Simulation summary

a (210)-oriented InBH4 surface (F-43m, no. 216) was studied in band alignment in G0W0 (on r2SCAN's bands), where its surface G₀W₀ ionization energy (IE) of the lowest-energy facet equals 6.94 eV and its G0W0 electron affinity of the most stable surface equals 2.02 eV.